Al₄O₃Sc₁₀ in I4/mmm | r²SCAN | volume of the unit cell (Z = 2) 606.9 Å³
C₃SiTa₄ in P6₃/mmc | r²SCAN | cell volume V (Z = 2) 198.2 Å³
inverse Heusler CoMn₂Si | SevenNet-l3i5 (machine-learned potential) | volume of the conventional unit cell (16 atoms) 178.3 Å³
Ta4PtP in P4/mcc | r²SCAN | conventional cell volume 197.6 Å³ | number of atoms in the cell 12
V7FeAg4O16 in Pm | PBE+U | unit cell volume 311.6 Å³ | number of formula units Z 1
Ag₄NiSc₅ in P4/mmm | r²SCAN | cell volume V 190.1 Å³ | number of atoms in the cell 10
ClHfN₂Sm in P3m1 | r²SCAN | conventional cell volume 89.85 Å³ | number of formula units Z 1
BiCu₆In in Pmm2 | PET-OMat-S (machine-learned potential) | unit cell volume (Z = 1) 122.4 Å³